Formula; Symmetry; Theory; Result
ZnIn2Se4; I-4; DFT (LDA); "unit cell volume (Z = 2) 360.2 Å³; volume per atom 25.73 Å³"
Co5B2; C2/c; SevenNet-l3i5 (machine-learned potential); "unit-cell volume 258.1 Å³; number of formula units Z 4"